monoclinic CsCrV2O7 in P2/c, at 300 K by r²SCAN+U => lattice thermal conductivity along the a axis within a single 100 nm grain 1.0 W m-1 K-1, b-axis lattice thermal conductivity of a single 100 nm grain 3.3 W m-1 K-1, single-grain lattice thermal conductivity κl (c axis, 100 nm grain) 4.4 W m-1 K-1
tetragonal SrAl4Sb2O12 in I4/m, at 300 K by r2SCAN => lattice thermal conductivity along the a axis within a single 100 nm grain 3.3 W m-1 K-1, b-axis lattice thermal conductivity of a single 100 nm grain 3.3 W m-1 K-1, single-grain lattice thermal conductivity κl (c axis, 100 nm grain) 4.9 W m-1 K-1
tetragonal CaHI in P4/nmm, at 300 K by r²SCAN+rVV10 => lattice thermal conductivity along the a axis within a single 100 nm grain 3.4 W m-1 K-1, b-axis lattice thermal conductivity of a single 100 nm grain 3.4 W m-1 K-1, single-grain lattice thermal conductivity κl (c axis, 100 nm grain) 0.50 W m-1 K-1
orthorhombic Ag2SnTe2S in Cmc21, at 300 K by r²SCAN+rVV10 => lattice thermal conductivity along the a axis within a single 100 nm grain 0.29 W m-1 K-1, b-axis lattice thermal conductivity of a single 100 nm grain 0.36 W m-1 K-1, single-grain lattice thermal conductivity κl (c axis, 100 nm grain) 0.39 W m-1 K-1
triclinic BaLaBiNiO6 in P1, at 300 K by r²SCAN+U => lattice thermal conductivity along the a axis within a single 100 nm grain 1.9 W m-1 K-1, b-axis lattice thermal conductivity of a single 100 nm grain 1.9 W m-1 K-1, single-grain lattice thermal conductivity κl (c axis, 100 nm grain) 2.0 W m-1 K-1
monoclinic SrB2O4 in P21/c, at 600 K by r2SCAN => lattice thermal conductivity along the a axis within a single 100 nm grain 2.5 W m-1 K-1, b-axis lattice thermal conductivity of a single 100 nm grain 4.2 W m-1 K-1, single-grain lattice thermal conductivity κl (c axis, 100 nm grain) 4.9 W m-1 K-1
orthorhombic CoCrSe2 in Pmm2, at 600 K by r²SCAN+rVV10 (remark: metallic, and in good metals electrons carry most of the heat; the lattice part leaves out scattering by electrons, so may be too high) => lattice thermal conductivity along the a axis within a single 100 nm grain 3.9 W m-1 K-1, b-axis lattice thermal conductivity of a single 100 nm grain 4.0 W m-1 K-1, single-grain lattice thermal conductivity κl (c axis, 100 nm grain) 0.54 W m-1 K-1
Sr3TiGe2O9 in P-3m1, at 600 K by r2SCAN => lattice thermal conductivity along the a axis within a single 100 nm grain 4.0 W m-1 K-1, b-axis lattice thermal conductivity of a single 100 nm grain 4.0 W m-1 K-1, single-grain lattice thermal conductivity κl (c axis, 100 nm grain) 3.8 W m-1 K-1
monoclinic Ag2Ga2GeO6 in C2/m, at 300 K by r2SCAN => lattice thermal conductivity along the a axis within a single 100 nm grain 9.8 W m-1 K-1, b-axis lattice thermal conductivity of a single 100 nm grain 9.6 W m-1 K-1, single-grain lattice thermal conductivity κl (c axis, 100 nm grain) 9.7 W m-1 K-1
AgAlSnTe4 in I-4, at 300 K by r²SCAN+rVV10 => lattice thermal conductivity along the a axis within a single 100 nm grain 1.3 W m-1 K-1, b-axis lattice thermal conductivity of a single 100 nm grain 1.3 W m-1 K-1, single-grain lattice thermal conductivity κl (c axis, 100 nm grain) 1.4 W m-1 K-1
rhombohedral GdAl3(BO3)4 in R32, at 600 K by r2SCAN => lattice thermal conductivity along the a axis within a single 100 nm grain 4.8 W m-1 K-1, b-axis lattice thermal conductivity of a single 100 nm grain 4.8 W m-1 K-1, single-grain lattice thermal conductivity κl (c axis, 100 nm grain) 4.4 W m-1 K-1
orthorhombic CsHoCdTe3 in Cmcm, at 300 K by r²SCAN+rVV10 => lattice thermal conductivity along the a axis within a single 100 nm grain 1.3 W m-1 K-1, b-axis lattice thermal conductivity of a single 100 nm grain 0.37 W m-1 K-1, single-grain lattice thermal conductivity κl (c axis, 100 nm grain) 0.96 W m-1 K-1
TiAs2O7 in P21/c, at 300 K by r2SCAN => lattice thermal conductivity along the a axis within a single 100 nm grain 2.8 W m-1 K-1, b-axis lattice thermal conductivity of a single 100 nm grain 1.9 W m-1 K-1, single-grain lattice thermal conductivity κl (c axis, 100 nm grain) 2.1 W m-1 K-1
ZnGa2SeS3 in P1, at 300 K by r2SCAN => lattice thermal conductivity along the a axis within a single 100 nm grain 4.5 W m-1 K-1, b-axis lattice thermal conductivity of a single 100 nm grain 4.6 W m-1 K-1, single-grain lattice thermal conductivity κl (c axis, 100 nm grain) 5.7 W m-1 K-1
monoclinic MgInF5 in C2/c, at 300 K by r2SCAN => lattice thermal conductivity along the a axis within a single 100 nm grain 3.3 W m-1 K-1, b-axis lattice thermal conductivity of a single 100 nm grain 2.0 W m-1 K-1, single-grain lattice thermal conductivity κl (c axis, 100 nm grain) 2.3 W m-1 K-1
MgCd4Te5 in R3m, at 300 K by r²SCAN+rVV10 => lattice thermal conductivity along the a axis within a single 100 nm grain 2.3 W m-1 K-1, b-axis lattice thermal conductivity of a single 100 nm grain 2.3 W m-1 K-1, single-grain lattice thermal conductivity κl (c axis, 100 nm grain) 1.4 W m-1 K-1